crystal & space group & system & functional & remark & result \\
\hline
cubic Mg$_{6}$ZrO$_{8}$ & Fm-3m, no. 225 & chlorine incorporated on the oxygen sublattice (Cl$_{\mathrm{O}}$), at (0.24, 0, 0) on a 24e lattice site & r2SCAN with HSE06 band edges & further charges may be stable; The perfect crystal gains by a distortion that a defect or a carrier set off in another calculation, so it is probably unstable at 0 K, and these numbers are for the undistorted form & unpaired electrons (charge +1) 0.00; unpaired electrons (charge 0) 1 \\
tetragonal Ca$_{4}$GeP$_{4}$ & P4$_{2}$/nmc, no. 137 & oxygen incorporated on the phosphorus sublattice (O$_{\mathrm{P}}$) & r2SCAN with HSE06 band edges & - & unpaired electrons (charge +1) 0.00; unpaired electrons (charge 0) 1; unpaired electrons (charge -1) 0.00 \\
fergusonite LuTaO$_{4}$ & C2/c, no. 15 & chlorine incorporated on the oxygen sublattice (Cl$_{\mathrm{O}}$), Wyckoff position 8f (0.16, 0.29, 0.66) & r2SCAN with HSE06 band edges & further charges may be stable & unpaired electrons (charge +1) 0.00; unpaired electrons (charge 0) 1; unpaired electrons (charge -1) 0.00 \\
monoclinic Sr$_{2}$Zr$_{3}$O$_{8}$ & C2/m, no. 12 & chlorine incorporated on the oxygen sublattice (Cl$_{\mathrm{O}}$), 4i site at (0.4, 0, 0.55) & r2SCAN with HSE06 band edges & further charges may be stable & unpaired electrons (charge +1) 0.00; unpaired electrons (charge 0) 1 \\
BiZn2VO6 & P-1 & Mo on V's site & r2SCAN with HSE06 band edges & - & unpaired electrons (charge +1) 0.00; unpaired electrons (charge 0) 1 \\
Ca4Ta2O9 & P21/c & N on O's site, site 4e at 0.48 0.21 0.22 & r2SCAN with HSE06 band edges & further charges may be stable & unpaired electrons (charge +3) 0.00; unpaired electrons (charge +2) 1; unpaired electrons (charge +1) 0.00; unpaired electrons (charge 0) 1; unpaired electrons (charge -1) 0.00 \\
cubic La$_{2}$Zr$_{2}$O$_{7}$ & Fd-3m, no. 227 & cobalt incorporated on the zirconium sublattice (Co$_{\mathrm{Zr}}$) & r2SCAN with HSE06 band edges & further charges may be stable & unpaired electrons (charge -3) 2 \\
triclinic Li$_{8}$Nb$_{2}$O$_{9}$ & P-1, no. 2 & chlorine incorporated on the oxygen sublattice (Cl$_{\mathrm{O}}$), 2i site at (0.42, 0.36, 0.06) & r2SCAN with HSE06 band edges & further charges may be stable & unpaired electrons (charge +1) 0.00; unpaired electrons (charge 0) 1 \\
orthorhombic BaMgO$_{2}$ & Cmcm, no. 63 & magnesium vacancy (V$_{\mathrm{Mg}}$) & r2SCAN with HSE06 band edges & - & unpaired electrons (charge +2) 2; unpaired electrons (charge +1) 1; unpaired electrons (charge 0) 0.00; unpaired electrons (charge -1) 1; unpaired electrons (charge -2) 0.00 \\
rhombohedral Re$_{6}$Se$_{7}$I$_{4}$ & R3c, no. 161 & rhenium vacancy (V$_{\mathrm{Re}}$), Wyckoff site 18b, x = 0.16, y = 0.02, z = 0.57 & r2SCAN+rVV10 with HSE06 band edges & further charges may be stable & unpaired electrons (charge +1) 0.00; unpaired electrons (charge 0) 1; unpaired electrons (charge -1) 0.00; unpaired electrons (charge -2) 1; unpaired electrons (charge -3) 0.00 \\
rhombohedral Al$_{4}$C$_{3}$ & - & phosphorus incorporated on the carbon sublattice (P$_{\mathrm{C}}$), site 3a: 0 0 0 & r2SCAN with HSE06 band edges & - & unpaired electrons (charge +1) 0.00; unpaired electrons (charge 0) 1 \\
KBaYSi2O7 & P21/c & K vacancy & r2SCAN with HSE06 band edges & further charges may be stable & unpaired electrons (charge 0) 1; unpaired electrons (charge -1) 0.00 \\
tetragonal ordered Mg$_{0.25}$Zn$_{0.75}$S & I-42m, no. 121 & magnesium vacancy (V$_{\mathrm{Mg}}$) & r2SCAN with HSE06 band edges & further charges may be stable & unpaired electrons (charge +3) 1; unpaired electrons (charge +2) 0.00; unpaired electrons (charge -1) 1; unpaired electrons (charge -2) 0.00 \\
orthorhombic Mg$_{2}$GeO$_{4}$ & Pnma, no. 62 & nitrogen incorporated on the oxygen sublattice (N$_{\mathrm{O}}$), 4c site (0.41, 0.25, 0.29) & r2SCAN with HSE06 band edges & - & unpaired electrons (charge +1) 2; unpaired electrons (charge 0) 1; unpaired electrons (charge -1) 0.00 \\
triclinic ordered Hf$_{0.5}$Ti$_{0.5}$O$_{2}$ & P-1, no. 2 & fluorine incorporated on the oxygen sublattice (F$_{\mathrm{O}}$), 2i site at (0.22, 0.08, 0.88) & r2SCAN with HSE06 band edges & - & unpaired electrons (charge +1) 0.00; unpaired electrons (charge 0) 1 \\
Ca(SCN)2 & C2/c & Eu on Ca's site & r2SCAN with HSE06 band edges & - & unpaired electrons (charge +1) 6; unpaired electrons (charge 0) 7 \\
Rb2Pt(CN)4 & Imma & S on N's site, site 8g at 0.25 0.53 0.25 & r2SCAN with HSE06 band edges & - & unpaired electrons (charge +1) 0.00; unpaired electrons (charge 0) 1 \\
orthorhombic Pb$_{5}$ZrTi$_{4}$O$_{15}$ & Cmm2, no. 35 & europium incorporated on the lead sublattice (Eu$_{\mathrm{Pb}}$), at (0, 0.2, -0.01) on a 4e lattice site & r2SCAN with HSE06 band edges & - & unpaired electrons (charge +1) 6; unpaired electrons (charge 0) 7 \\
monoclinic Bi$_{2}$P$_{4}$O$_{13}$ & C2/c, no. 15 & oxygen vacancy (V$_{\mathrm{O}}$), Wyckoff position 8f (0.11, 0.49, 0.39) & r2SCAN with HSE06 band edges & - & unpaired electrons (charge +2) 0.00; unpaired electrons (charge 0) 0.00; unpaired electrons (charge -1) 1; unpaired electrons (charge -2) 0.00 \\
YVO4 & I41/amd & Mg on Y's site & r2SCAN with HSE06 band edges & - & unpaired electrons (charge +1) 0.00; unpaired electrons (charge 0) 1; unpaired electrons (charge -1) 0.00 \\
orthorhombic GaTeCl & Pnnm, no. 58 & chromium incorporated on the gallium sublattice (Cr$_{\mathrm{Ga}}$) & r2SCAN+rVV10 with HSE06 band edges & - & unpaired electrons (charge +1) 2; unpaired electrons (charge 0) 3; unpaired electrons (charge -1) 4; unpaired electrons (charge -3) 4 \\
cubic Ag$_{3}$NbS$_{4}$ & P-43m, no. 215 & sulfur vacancy (V$_{\mathrm{S}}$) & r2SCAN+rVV10 with HSE06 band edges & further charges may be stable & unpaired electrons (charge 0) 0.00; unpaired electrons (charge -1) 1 \\
tetragonal La$_{2}$O$_{2}$Te & I4/mmm, no. 139 & interstitial lanthanum (La$_{\mathrm{i}}$) & r2SCAN with HSE06 band edges & further charges may be stable & unpaired electrons (charge +3) 0.00; unpaired electrons (charge +2) 1 \\
monoclinic BiMgVO$_{5}$ & P2$_{1}$/c, no. 14 & silicon incorporated on the vanadium sublattice (Si$_{\mathrm{V}}$) & r2SCAN with HSE06 band edges & further charges may be stable & unpaired electrons (charge 0) 1; unpaired electrons (charge -1) 0.00 \\